{"compound": "Sr6ZnRu2O12", "space_group": "C2/m", "method": "r2SCAN", "electron effective mass along the b axis [m_0]": 6.1, "effective mass of electrons at an angle of 7° to the crystallographic c axis [m_0]": 18}
{"compound": "MnSb2Se4", "space_group": "C2/m", "method": "r²SCAN+rVV10", "electron effective mass along the b axis [m_0]": 0.19, "effective mass of electrons at an angle of 7° to [101] [m_0]": 0.49, "effective mass of electrons at an angle of 3° to [10−1] [m_0]": 1.0}
{"compound": "Na2TlAlF6", "space_group": "R3", "method": "r2SCAN", "ab-plane effective electron mass [m_0]": 1.0, "effective mass of electrons along the crystallographic c axis [m_0]": 0.78}
{"compound": "Cs3PaSe4", "space_group": "Cmmm", "method": "r²SCAN+rVV10", "effective mass of electrons along the crystallographic c axis [m_0]": 2.7, "electron m* (∥ a) [m_0]": 24}